First-principles data

triclinic FeCuP2O7 in P1, no. 1
functional: r2SCAN+U
mean phonon frequency: 468 cm^-1
Debye temperature from the mean lattice vibrational frequency: 897 K
largest gap in the vibrational density of states (VDOS): 195 cm^-1
zero-point energy: 87.0 meV/atom
c_v at 298 K: 0.628 J g⁻¹ K⁻¹

hexagonal V-Co-Ir compound VCoIr in P6_3/mmc, no. 194
functional: DFT (r2SCAN)
elastic tensor component C11: 477 GPa
elastic tensor component C12: 183 GPa
elastic tensor component C13: 118 GPa
elastic tensor component C33: 577 GPa
elastic tensor component C44: 116 GPa